WC gives MnTcF₆ in Fm3̄m, No. 225 (↑↓↑↓ spin stacking of (111) planes) (remark: doubtful: it includes the strain energy of another functional's geometry) an energy difference ΔE with respect to the ferromagnetically initialised state of 1228 meV per Mn atom.